Computed values

C7H14Cl2N6OS2 in P-1, No. 2 was studied in r²SCAN+rVV10, where its conventional cell volume equals 670.1 Å³, its number of atoms in the cell equals 64 and its volume per atom equals 10.47 Å³.
HfTaSi2 in P4/mmm, No. 123 was studied in DFT-LDA, where its conventional cell volume (4 atoms) equals 68.42 Å³.
Within DFT (PBEsol), Fe6Co3Ni in Amm2 is found to have a conventional cell volume of 218.8 Å³ and a number of atoms in the cell of 20.
epsilon-Ti2N in P42/mnm, No. 136 was studied in DFT (PBEsol), where its conventional cell volume (Z = 2) equals 72.26 Å³ and its volume per atom equals 12.04 Å³.